KUAu2Sb2 (P-3m1), 121Sb Mössbauer spectrum / r2SCAN+rVV10 / Sb IS vs. InSb: 0.95 mm/s / Sb quadrupole coupling constant: 9.22 mm/s / EFG tensor eigenvalue Vzz for Sb: -21.0 ×10²¹ V/m² / electric field gradient asymmetry η at the antimony nucleus: 0.00